Calculated properties

compound  functional  W<sub>sep</sub> [J m-2]  shortest distance across the interface [Å]  interface dipole potential [eV]
InGaSb<sub>2</sub>(100) [P-4m2] [zincblende (110)]/Ba<sub>5</sub>Sb<sub>4</sub>(201) [Cmce]  r2SCAN+rVV10  0.919  2.93  1.58
BiCuS<sub>2</sub>(100) [Pnma]/Ge(111) [Fd-3m], lattice match 2  r2SCAN+rVV10  1.61  2.26  -0.610